Calculated properties

Formula; Symmetry; Method; Result
ZrNbAl; I4/mmm; DFT-r2SCAN; "bare plasma frequency ω_pl 4.36 eV; v_F,rms 3.93 ×10⁵ m/s; product of resistivity and mean free path 10.9 ×10⁻¹⁶ Ω m²; smallest principal plasma frequency 4.32 eV; largest intraband plasma frequency 4.38 eV; resistivity–mean free path product along the best axis 10.4 ×10⁻¹⁶ Ω m²"
Ge₀.₉₃₇₅Si₀.₀₆₂₅/Ge₀.₂₁₈₇₅Si₀.₇₈₁₂₅ heterostructure on a (001) Si₀.₂₅Ge₀.₇₅ substrate; -; HSE06 + SOC; "conduction band lineup (Ge0.21875Si0.78125 measured from Ge0.9375Si0.0625) -0.560 eV; valence band lineup (Ge0.9375Si0.0625 measured from Ge0.21875Si0.78125) 0.486 eV; calculated band gap E_g of Ge0.9375Si0.0625 0.778 eV; calculated band gap E_g of Ge0.21875Si0.78125 0.705 eV"